{"formula": "hexagonal Ba2In6Ga3", "sg": "P-62m", "xc": "r2SCAN meta-GGA", "imaginary part of the dielectric constant due to interband transitions at 3 eV": 17, "imaginary part of the dielectric constant due to interband transitions at 5 eV": 3.3}
{"formula": "orthorhombic CoRhPt2", "sg": "Cmmm", "xc": "r2SCAN meta-GGA", "imaginary part of the dielectric constant due to interband transitions at 3 eV": 13, "imaginary part of the dielectric constant due to interband transitions at 5 eV": 5.5}
{"formula": "orthorhombic ZrFe5B2", "sg": "Immm", "xc": "r2SCAN meta-GGA", "imaginary part of the dielectric constant due to interband transitions at 0.5 eV": 76, "imaginary part of the dielectric constant due to interband transitions at 0.75 eV": 51, "imaginary part of the dielectric constant due to interband transitions at 1 eV": 43, "imaginary part of the dielectric constant due to interband transitions at 1.25 eV": 37, "imaginary part of the dielectric constant due to interband transitions at 1.5 eV": 31, "imaginary part of the dielectric constant due to interband transitions at 2 eV": 25}
{"formula": "cubic RuZn3", "sg": "Pm-3m", "xc": "r2SCAN meta-GGA", "imaginary part of the dielectric constant due to interband transitions at 3 eV": 9.5, "imaginary part of the dielectric constant due to interband transitions at 5 eV": 6.6}